Simulation summary

formula, symmetry, functional, remark, result
monoclinic NiCoNa2O3, "C2/c, No. 15", PBE+U, -, net magnetic moment per f.u. 0.00 μ_B
tetragonal SnSiO4, "I4_1/amd, No. 141", HSE06 hybrid DFT, -, magnetic moment 0.00 μB/formula unit
rhombohedral Fe4NiCdO8, "R3m, No. 160", PBE+U, -, net moment per formula unit 12.00 μB
LiLu3O5, P-3, HSE06 hybrid DFT, -, total magnetic moment 0.00 μB per formula unit
cubic CoFe4Zr, "F-43m, No. 216", r2SCAN meta-GGA, -, net magnetic moment per f.u. 10.93 μ_B
tetragonal CuPtCoRu, "P4mm, No. 99", DFT (PBEsol), doubtful, net moment per formula unit 0.36 μB
tetragonal PbRb2Cl4, "I4/mmm, No. 139", r²SCAN+rVV10, -, total spin moment 0.00 μB/formula unit
hexagonal Rh4FeCu3O9, "P-6m2, No. 187", r²SCAN+U, the magnetic order is undecided, magnetic moment 1.67 μB/formula unit
orthorhombic HfCoCsO4, "Imm2, No. 44", r2SCAN meta-GGA, -, total magnetic moment 0.00 μB per formula unit
orthorhombic NbON, "Pca2_1, No. 29", r2SCAN meta-GGA, -, net moment per formula unit 0.00 μB
orthorhombic CuYS2, "Pnma, No. 62", r²SCAN+rVV10, -, total spin moment per formula unit 0.00 μB
La(CN2)Cl, P21/m, r2SCAN meta-GGA, -, total spin moment 0.00 μB/formula unit
monoclinic Zn2AgF6, "C2/m, No. 12", r2SCAN meta-GGA, -, magnetic moment per formula unit 0.00 μB
tetragonal CoTi2, "I4/mmm, No. 139", DFT (PBEsol), doubtful, total magnetic moment 0.20 μB/formula unit
tetragonal Fe3KRb4O6, "I-42d, No. 122", PBE+U, another spin order may be lower, magnetic moment per formula unit 3.00 μB
Na2CaNpSe4, P2/m, r²SCAN+rVV10, -, net magnetic moment 0.00 μB per formula unit
orthorhombic VMnLiO4, "Cmcm, No. 63", r²SCAN+U, -, total spin moment 0.00 μB/formula unit
tetragonal WRuO5, "I4mm, No. 107", DFT (PBE), -, net magnetic moment 0.05 μB per formula unit
hexagonal Os7Cr3C2, "P-6m2, No. 187", r2SCAN meta-GGA, -, net moment per formula unit 0.00 μB
Rb2VI3F, Immm, r2SCAN meta-GGA, another spin order may be lower, net magnetic moment per f.u. 3.00 μ_B
CaFe2Ni3As3, Cmcm, DFT (PBE), -, magnetic moment per formula unit 0.00 μB
tetragonal Fe2Na2KF7, "I4/mmm, No. 139", r2SCAN meta-GGA, -, magnetic moment per formula unit 0.00 μB
Be5ZnAs2Se3, C2221, r²SCAN+rVV10, -, total magnetic moment per formula unit 0.00 μB
BiZn2Mn2GaTe4, Imm2, r²SCAN+rVV10, -, net magnetic moment 0.00 μB per formula unit
tetragonal NbCrS2O10, "P4, No. 75", DFT (PBEsol), another spin order may be lower, magnetic moment 2.61 μB per formula unit
CoCuO2 delafossite, -, r2SCAN meta-GGA, -, net moment per formula unit 0.00 μB
orthorhombic CoRu, "Pmma, No. 51", r²SCAN+SOC, other calculations of this phase find no net moment, total spin moment 1.50 μB/formula unit
monoclinic Sn6Ge, "P2_1, No. 4", r2SCAN meta-GGA, -, total spin moment 0.00 μB per formula unit
monoclinic Sn10Sr7As12, "P2/m, No. 10", r²SCAN+rVV10, -, net magnetic moment 0.00 μB per formula unit
KNaRuBr6, P312, r²SCAN+rVV10, -, net moment per formula unit 0.00 μB
MnCo10Ga4Al5, I4/m, r2SCAN meta-GGA, the magnetic order is undecided, magnetic moment per formula unit 5.75 μB
rhombohedral Ni3PtO6, "R3, No. 146", LDA+U, -, total magnetic moment per formula unit 0.00 μB